Calculated properties

When Er6PtCl10 (P-1, No. 2) is calculated with r²SCAN+rVV10, the conventional cell volume is 450.5 Å³ and the number of atoms in the cell is 17.